First-principles data

- WMoSe4 (P-3m1): r2SCAN+rVV10 (remark: without LO-TO splitting) top optical phonon 355 cm-1
- MnCuZn6 (P4/mmm): DFT-PBEsol (remark: doubtful: it relaxed to a cell whose proportions differ from the given one's by over 8%; without LO-TO splitting) top optical phonon 230 cm-1
- B2 NiMn, +1.5% axial strain in the [001] direction: BLYP (remark: without LO-TO splitting) top optical phonon 212 cm-1
- Zr6Ti4MgAg (I4/mmm): DFT-PBEsol (remark: without LO-TO splitting) top optical phonon 268 cm-1
- CsCdP (P4/nmm): DFT-PBEsol (remark: without LO-TO splitting) top optical phonon 247 cm-1
- Mg2AuGaSe4 (I-42m), under 2 GPa pressure: PET-OMat-S+D3(BJ) (machine-learned potential) (remark: without LO-TO splitting) top optical phonon 311 cm-1
- AlSbSe3 (C2/m), lattice parameters set to AlAsSe3 values: rVV10 (remark: without LO-TO splitting) top optical phonon 363 cm-1
- MgHfF6 (Fm-3m): DFT (LDA) (remark: without LO-TO splitting) top optical phonon 704 cm-1
- NbTi4Mo5 (P4/mmm): PET-OMat-S (machine-learned potential) (remark: without LO-TO splitting) top optical phonon 253 cm-1
- RbGdTi2O6 (Cmc21): DFT-r2SCAN (remark: without LO-TO splitting) top optical phonon 812 cm-1
- C10H9NO2 (P21), under 2 GPa pressure: rVV10 (remark: without LO-TO splitting) top optical phonon 3150 cm-1
- Ag2ZrCl6 (R-3), biaxial ε∥ = -2%, (0001) plane: HSE06+D3(BJ) (remark: without LO-TO splitting) top optical phonon 338 cm-1